* Pt₂Nd₂O₇ (space group Fd3̄m, cubic), 600 K: r2SCAN third-order force as a percentage of the second-order force for classical thermal displacements 18, Γ_4ph as a percentage of Γ_total for heat-carrying phonons 10, wave-like tunneling share of κL in percent 8
* Ta (110)/1L-SnO junction: r2SCAN+rVV10 ideal work of separation (unrelaxed) 1.662 J m⁻², vertical separation dz at the interface 2.479 Å, contact work function 4.972 eV, VL shift on addition of the two-dimensional layer -1.171 eV
* Mn2WO5 (space group P-1): r2SCAN+U E_form -2.2 eV/atom
* In₃ZnSc₅ (space group P6₃/mcm, hexagonal): r2SCAN NN Sc–Zn separation 2.83 Å, NN Sc–In separation 2.93 Å, closest Sc–Sc contact distance 3.11 Å
* Cu (111) deposited on CaF₂ (110): r2SCAN+rVV10 with HSE06 band edges electron barrier height 4.57 eV
* AuInAs2 (space group P2/m): r2SCAN unscreened Drude plasma frequency ħω_p 5.71 eV, minimum unscreened ħω_p over polarizations 3.99 eV, energy of the lowest plasmon mode 15.02 eV, negative of the ratio of the real to the imaginary part of the permittivity at 633 nm 0.29, solar absorptance of an opaque sample 34 %, light transmittance τv of a 10 nm layer 19 %
* Rh₉La₃B₂As (space group P3̄m1, trigonal): r2SCAN atomic volume 17 Å3/atom
* RhTi₂Hf (space group P4/mmm, tetragonal): r2SCAN ε2 at 3 eV excluding the intraband (Drude) term 17, ε2 at 5 eV excluding the intraband (Drude) term 9.5
* BiTiNbO6 (space group P1): r2SCAN shifted to the HSE06 gap refractive index at 589 nm in a direction 48° from the b axis 2.32, refractive index (589 nm, 39° from c) 2.34, 589 nm refractive index along an indicatrix axis inclined at 36° to a 2.42
* 4H-SiC (space group P63mc), Be on Si's site next to Mg on Si's site: HSE06 acceptor level (-/0) above Ev 0.69 eV, acceptor level (-/0) below Ec 2.45 eV, double acceptor level (2-/-) above Ev 1.11 eV, double acceptor level (2-/-) below Ec 2.03 eV, triple acceptor level (3-/2-) above Ev 1.51 eV, triple acceptor level (3-/2-) below Ec 1.63 eV
* MoAgNaO₄ (space group Pnma, orthorhombic): r2SCAN C11 74.1 GPa, C12 31.9 GPa, C13 32.9 GPa, C22 106 GPa, C23 40.8 GPa, C33 70.5 GPa
* amorphous Si57B31Al12 oxynitride with 15% N: r2SCAN+rVV10 (remark: a learned potential made the glass) ε∞ 2.45, static relative permittivity 4.70
* Sr2Sn2AsP (space group P4mm): r2SCAN free-carrier plasma frequency 4.0 eV, Fermi velocity vF (rms) 0.80 ×10⁶ m/s, spin-summed density of states at the Fermi energy 0.29 per eV per atom, electron-phonon coupling strength 0.63, electron-phonon coupling parameter for transport 0.76, phonon energy at which the cumulative transport electron-phonon coupling reaches half its total 7.6 meV
* Hf4GaAl (space group P4/mcc): r2SCAN ε2 at 0.5 eV excluding the intraband (Drude) term 54, ε2 at 0.75 eV excluding the intraband (Drude) term 32, ε2 at 1 eV excluding the intraband (Drude) term 23, ε2 at 1.25 eV excluding the intraband (Drude) term 20, ε2 at 1.5 eV excluding the intraband (Drude) term 15, ε2 at 2 eV excluding the intraband (Drude) term 13
* Rh₂HgSe₄ (space group Fd3̄m, cubic), interstitial selenium (Seᵢ), under the most favorable growth conditions for the defect: r2SCAN with HSE06 band edges (remark: further charges may be stable) ΔHf (EF = E_VBM + Eg/2) 2.04 eV
* W₄La₂SiGe₃C₂ (space group I4mm, tetragonal), -0.8% uniaxial strain parallel to [110]: PBEsol (remark: without LO-TO splitting) ω_max(Γ) 772 cm^-1
* Ni₇GeSi₂ (space group I4/mmm, tetragonal): r2SCAN electron occupation of the 3p subshell per silicon atom 3.2, occupied Si 3p band centre relative to EF -4.53 eV
* amorphous Si67B33 oxynitride with 14% N: r2SCAN+rVV10 (remark: a learned potential made the glass) ε∞ 2.34, static relative permittivity 4.16
* InCuTeS (space group I2₁2₁2₁, orthorhombic): the study of doping limits (r2SCAN+rVV10, against HSE06's band edges) EC − EF at the n-type doping limit 0.02 eV, p-type Fermi level limit above Ev -0.29 eV
* CeNa₂As₂ (space group P3̄m1, trigonal): r2SCAN+rVV10 ΔE_hull 44 meV atom⁻¹, cohesive energy Ec 3.51 eV/atom, D_calc 4.40 g/cm³
* InCo₂Sc (space group Fm3̄m, cubic): optB86b-vdW elastic modulus C44 90.42 GPa, Poisson's ratio νH in the Hill approximation 0.269, longitudinal wave velocity of the polycrystalline aggregate 5.601 km/s, transverse sound velocity vt of the polycrystalline aggregate 3.150 km/s, elastic-constant Debye temperature TD 427.4 K
* rhombohedral Ga₂O₃ (0001) deposited on orthorhombic LaAsTe (100): r2SCAN+rVV10 interface separation energy 1.44 J m⁻², shortest film–substrate distance 2.42 Å, interface dipole 1.07 eV
* Y₂Te (space group I4/mmm, tetragonal): r2SCAN+rVV10 E_form -1.0 eV/atom
* Pa₂LiKS₅ (space group I4/mcm, tetragonal): r2SCAN shifted to the HSE06 gap theoretical absorption onset relative to the band gap 0.00 eV, direct absorption onset at α = 10 μm⁻¹ 0.87 eV, ideal solar cell efficiency for a 0.5 μm thick absorber with direct absorption only 26.4 %
* SnHgCu₂Se₄ (space group Pmn2₁, orthorhombic): r2SCAN + spin-orbit coupling (remark: The undoped crystal's own electrons and holes change the coefficient by 10 μV/K or more up to 10¹⁹ per cm³ at 300 K, up to 10²⁰ at 600 K and up to 10²⁰ at 900 K, and the second set's often at heavier doping and lower temperature too. Those values, of which some even have their sign reversed, hang on the gap, and on giving electrons and holes the same relaxation time. r2SCAN can close a real gap) undoped electrical conductivity over relaxation time along the c axis at 300 K 0.81 ×10¹⁸ per Ω m s, undoped electrical conductivity over relaxation time along the c axis at 600 K 2.3 ×10¹⁸ per Ω m s, undoped electrical conductivity over relaxation time along the c axis at 900 K 4.1 ×10¹⁸ per Ω m s
* MgZn2-type Mg₂Yb: r2SCAN free-carrier plasma frequency 3.7 eV, Fermi velocity vF (rms) 0.43 ×10⁶ m/s, ħω_ln 13 meV, coupling-weighted RMS phonon energy 18 meV, product λ⟨ω²⟩ of electron-phonon coupling strength and mean-square phonon energy 50 meV², λ-weighted median phonon energy 16 meV
* MnCo5As (space group P4/mmm): PBEsol (remark: doubtful) elastic modulus C44 154.3 GPa, Poisson's ratio νH in the Hill approximation 0.279, longitudinal wave velocity of the polycrystalline aggregate 6.377 km/s, transverse sound velocity vt of the polycrystalline aggregate 3.528 km/s, elastic-constant Debye temperature TD 522.9 K
* Hf3CSb (space group Cmcm): r2SCAN rigidity modulus 84.6 GPa, Young's modulus (Y) 214 GPa, Poisson's ratio 0.27, D_calc 12.4 g/cm³, K 150 GPa, elastic anisotropy index Aᵁ 0.61
* V₅KSe₈ (space group Cm, monoclinic), 300 K: r2SCAN median mean free path of heat-carrying phonons 25 nm, median vg of heat-carrying phonons 2.2 km/s, median relaxation time τ of the heat carriers 10 ps
* AlMnTh (space group Imma, orthorhombic): r2SCAN+rVV10 magnetic moment per atom 0.0 μB/atom
* Ni₂O₅P (space group Pnma, orthorhombic): r2SCAN+U d ln M/d ln V 0.64
* Ga₄IrNi₃Y₂ (space group P4̄m2, tetragonal): r2SCAN NN Ni–Ga separation 2.33 Å, NN Ir–Ga separation 2.44 Å, NN Y–Ga separation 3.09 Å